Formula  Space group  Method  Permittivity at 633 nm (ε1)  Permittivity at 633 nm (ε2)
MgHfPt₄Zn₂  #123  r2SCAN  -3.0  16
MoPt₂  #63  r2SCAN  8.0  34
LaNi₄Rh  #65  r2SCAN  -5.6  27
Y₃PdAl₃Si₂  #189  r2SCAN  9.0  23
Mg₂RhPd₂Zn₅  #127  r2SCAN  -0.30  20
Zr₃PdPt₂In₃  #189  r2SCAN  8.6  32
V₆MnIn  #200  r2SCAN  -8.6  27
Ag₂AuZnGa  #11  r2SCAN  -13  20